Simulation summary

According to r²SCAN with HSE06 band edges, the point defect Li(Ca) in orthorhombic Ca₃AsN (8d site (0.22, 0.02, 0.72), growth conditions most favorable to the defect) has a defect formation energy at the valence band maximum (q = 0) of 1.25 eV and a defect formation energy at the valence band maximum (q = -1) of 1.25 eV.
According to r²SCAN with HSE06 band edges, the point defect Gaᵢ in monoclinic Ga₂Sr₃P₄ (C2/c) (at the chemical potential limit most favorable to the defect) (remark: further charges may be stable) has a defect formation energy at the valence band maximum (q = +3) of 0.07 eV, a defect formation energy at the valence band maximum (q = +2) of 0.60 eV, a defect formation energy at the valence band maximum (q = +1) of 1.12 eV and a defect formation energy at the valence band maximum (q = 0) of 2.67 eV.
According to r²SCAN+rVV10 with HSE06 band edges, interstitial Th in ThNBr (P4/nmm) (in the growth that favours it most) has a defect formation energy at the valence band maximum (q = +4) of -1.19 eV, a defect formation energy at the valence band maximum (q = +3) of 0.10 eV, a defect formation energy at the valence band maximum (q = +2) of 3.06 eV, a defect formation energy at the valence band maximum (q = +1) of 4.65 eV, a defect formation energy at the valence band maximum (q = 0) of 7.28 eV and a defect formation energy at the valence band maximum (q = -1) of 10.28 eV.
According to r²SCAN with HSE06 band edges, the point defect Liᵢ in beta-TeO₃ (Δμ from equilibrium with the host's decomposition products) has a defect formation energy at the valence band maximum (q = +1) of -2.36 eV and a defect formation energy at the valence band maximum (q = 0) of 0.53 eV.
At the r²SCAN with HSE06 band edges level, the point defect Fe(Sb) in orthorhombic BaSbO₂Cl (Cmcm) (at the chemical potential limit most favorable to the defect) shows a defect formation energy at the valence band maximum (q = +1) of 0.37 eV, a defect formation energy at the valence band maximum (q = 0) of 0.74 eV and a defect formation energy at the valence band maximum (q = -1) of 2.94 eV.
At the r²SCAN with HSE06 band edges level, the point defect Sᵢ in monoclinic Ga₂S₃ (Cc) (at the chemical potential limit most favorable to the defect) shows a defect formation energy at the valence band maximum (q = +2) of 0.63 eV, a defect formation energy at the valence band maximum (q = +1) of 1.03 eV, a defect formation energy at the valence band maximum (q = 0) of 1.59 eV, a defect formation energy at the valence band maximum (q = -1) of 4.36 eV and a defect formation energy at the valence band maximum (q = -2) of 6.12 eV.
According to r²SCAN+rVV10 with HSE06 band edges, the point defect v(Cd) in tetragonal CdCuAgSiTe₄ (I4̄) (at the chemical potential limit most favorable to the defect) (remark: further charges may be stable) has a defect formation energy at the valence band maximum (q = 0) of 1.35 eV, a defect formation energy at the valence band maximum (q = -1) of 1.39 eV and a defect formation energy at the valence band maximum (q = -2) of 1.54 eV.
At the r²SCAN+rVV10 with HSE06 band edges level, K on Rb's site in RbKS (Pnma) (in the growth that favours it most) shows a defect formation energy at the valence band maximum (q = 0) of 0.02 eV.
According to r²SCAN with HSE06 band edges, the point defect Y(Mg) in rutile MgF₂ (P4₂/mnm) (at the chemical potential limit most favorable to the defect) (remark: further charges may be stable) has a defect formation energy at the valence band maximum (q = +1) of -5.88 eV.
At the r²SCAN with HSE06 band edges level, As vacancy in Na8GeAs4 (Fd-3m) (in the growth that favours it most) shows a defect formation energy at the valence band maximum (q = +2) of 0.39 eV, a defect formation energy at the valence band maximum (q = +1) of 0.52 eV and a defect formation energy at the valence band maximum (q = 0) of 1.20 eV.
At the r²SCAN+rVV10 with HSE06 band edges level, the point defect v(Ga) in cubic GaIn₇P₈ (F4̄3m) (at the chemical potential limit most favorable to the defect) (remark: further charges may be stable) shows a defect formation energy at the valence band maximum (q = +1) of 1.59 eV, a defect formation energy at the valence band maximum (q = 0) of 2.83 eV, a defect formation energy at the valence band maximum (q = -1) of 3.96 eV, a defect formation energy at the valence band maximum (q = -2) of 4.98 eV and a defect formation energy at the valence band maximum (q = -3) of 5.67 eV.
According to r²SCAN with HSE06 band edges, the point defect Cuᵢ in orthorhombic NbCuS₃ (Pnma) (at the chemical potential limit most favorable to the defect) has a defect formation energy at the valence band maximum (q = +1) of 0.00 eV and a defect formation energy at the valence band maximum (q = 0) of 0.95 eV.